Simulation summary

Calculations on the tetragonal zinc orthotitanate(110) surface (terminated by a half-occupied layer of Zn, with O beneath) with r2SCAN meta-GGA yield a surface energy γ of 1.07 J m⁻².

Calculations on Pb₃SSeTe in No. 12 (+1.2% (100) biaxial strain) with AM05 yield an electron effective mass m* of 0.13 m0.

Calculations on AsCs₄Hg₂Sb in No. 38 with r2SCAN meta-GGA yield a calculated density of 5.082 g/cc, an average distance from each atom to its closest neighbor of 3.216 Å, a lattice parameter a of 7.752 Å, a lattice parameter b of 11.46 Å, a lattice constant c of 8.313 Å and a mean Hg-site bond distance (CN = 2) of 2.792 Å.

With an independent-particle absorption spectrum (r2SCAN, shifted to HSE06's gap), we obtain for Cd₄Se₃Te in No. 25 (gap: HSE06, wavelength: 589, thickness: 500) a theoretical energy of the absorption threshold above the fundamental gap of 0.16 eV, a refractive index at a wavelength of 589 nm of 2.74 and a birefringence value (Δn) at λ = 589 nm of 0.034.

Calculations on AgMgPtY in No. 216 with r2SCAN meta-GGA yield a C11 of 124 GPa, a C12 of 79.3 GPa and a C44 of 16.4 GPa.

Calculations on Ag₉Ga₂Sr₃ in No. 71 with r2SCAN meta-GGA yield an unscreened Drude plasma frequency ħω_p of 4.22 eV, a smallest eigenvalue of the unscreened plasma frequency tensor of 3.52 eV, a lowest bulk plasmon energy of 8.22 eV, a plasmonic quality factor −ε1/ε2 at 633 nm of 1.1, an αs (opaque sample) of 26 % and a luminous transmittance of a 10 nm thick film of 34 %.

With r2SCAN meta-GGA, we obtain for Pt3As2 in C2/c a Drude plasma frequency of 4.11 eV, a root mean square (RMS) electron velocity on the Fermi surface of 5.93 ×10⁵ m/s, a bulk resistivity × electron mean free path of 18.4 ×10⁻¹⁶ Ω m², a plasma frequency along the direction where it is lowest of 3.65 eV, a Drude plasma energy (maximum over directions) of 4.45 eV and a resistivity × MFP along the best axis of 16.5 ×10⁻¹⁶ Ω m².

Calculations on bcc W(110)/cubic Pd₁₆S₇(110) with r2SCAN+rVV10 yield an ideal work of separation of 4.28 J m⁻², a minimum atom–atom distance between film and substrate of 2.47 Å and a ΔΦ (W relative to Pd₁₆S₇) of 0.18 eV.

With r2SCAN meta-GGA, we obtain for CdCs₄Ge₂O₇ in No. 2 a n(Cs 5p) per atom summed over filled states of 5.9, a DOS-weighted average of E − E_VBM over occupied Cs 5p states of -7.21 eV, a n(Cd 4d) per atom summed over filled states of 9.9, a DOS-weighted average of E − E_VBM over occupied Cd 4d states of -7.10 eV, a n(Ge 4s) per atom summed over filled states of 0.6 and a DOS-weighted average of E − E_VBM over occupied Ge 4s states of -6.58 eV.

With r2SCAN meta-GGA, we obtain for Y3RhPt2Zn3 in P-62m a lightness (L*) of 76, an a* (CIELAB colour) of 11, a CIE b* of 2 and a CIE 1976 a,b chroma of 11.

With r2SCAN meta-GGA, we obtain for CrMg₄S₅ in No. 9 a bulk modulus K of 80 GPa.

Calculations on Co₂Ge₄Sc₃ in No. 12 with r2SCAN meta-GGA yield a d ln M/d ln V of 2.87 and a bulk modulus of elasticity of 109 GPa.

With r2SCAN meta-GGA, we obtain for Ca3Zn8In in R3m an abs. cross section per particle volume (small sphere in water, 400–700 nm) of 10 μm²/μm³ and an abs. cross section per particle volume (small sphere in water, 700–1350 nm) of 2.7 μm²/μm³.

Calculations on C₁₂F₁₀N₂ in No. 15 with r2SCAN+rVV10 shifted to the HSE06 gap yield a refractive index n at 47° from [100] (λ = 589 nm) of 1.43, a n (E ∥ b, λ = 589 nm) of 1.90 and a RI at 589 nm (40° from the c axis) of 2.67.

With DFT (PBEsol), we obtain for La2PtAuGa4Al8 in I4/mmm (remark: without LO-TO splitting) a highest-frequency Γ mode without LO–TO splitting of 358 cm-1.

With r2SCAN+D4, we obtain for BiSb (bismuth antimonide) in No. 160 an atomic volume of 33.4 Å^3/atom.

Calculations on Cu₂FeInTe₄ in No. 82 with r2SCAN+rVV10 yield an average QTAIM charge of Cu of 0.22 e, an average QTAIM charge of Fe of 0.77 e, an average QTAIM charge of In of 0.80 e and an average QTAIM charge of Te of -0.50 e.

Calculations on LaCu3Ge2 in P63/mmc with DFT-LDA (remark: doubtful: it includes the strain energy of another functional's geometry) yield a formation energy of -0.36 eV per atom.

With r2SCAN meta-GGA, we obtain for CaGaZn in No. 194 an abs. cross section per particle volume (small sphere in water, 400–700 nm) of 27 μm²/μm³ and an abs. cross section per particle volume (small sphere in water, 700–1350 nm) of 3.7 μm²/μm³.

With r2SCAN meta-GGA, we obtain for Al₃PdSi₂Zr₃ in No. 189 an ε2^inter(3 eV) of 19 and an ε2^inter(5 eV) of 11.

Calculations on Si₂Te in No. 63 with HSE06 hybrid DFT yield a theoretical minimum direct band gap of 0.17 eV, a calculated density of 3.74 g/cc and an energy above the lowest-energy combination of other phases of 68 meV/atom.

Calculations on V_Al in Al₄O₈Ti in No. 12 (4i position, fractional coordinates 0.46, 0, 0.29) with HSE06 hybrid DFT yield a (2−/3−) charge transition level above the VBM of 1.41 eV and a (2−/3−) charge transition level below the CBM of 2.76 eV.

Calculations on tetragonal Mn₂Au(001)/cubic Nb₃Ge(100) with r2SCAN+rVV10 yield an ideal work of separation of 3.43 J m⁻², a minimum atom–atom distance between film and substrate of 2.49 Å and a ΔΦ (Mn₂Au relative to Nb₃Ge) of 0.240 eV.

Calculations on GaHo₃S₆ in No. 36 with r2SCAN meta-GGA yield a bulk modulus K of 72 GPa.